First-principles data

ScVC2 (P63/mmc); r²SCAN; K_0 214 GPa
Ba7Pd4Pt intermetallic (Cm); r²SCAN; K_0 26 GPa